First-principles data

intermetallic ScHfPt₄Al₂ [#187] by DFT (r2SCAN) → abs(C_Q) for Hf 1211 MHz, Hf NQR frequency ν_NQR (highest line) 259 MHz, principal component of the electric field gradient at the aluminum site 3.75 ×10²¹ V/m², (V_xx − V_yy)/V_zz at the Al site 0.00, abs(C_Q) for Al 13.3 MHz, Al NQR frequency ν_NQR (highest line) 3.98 MHz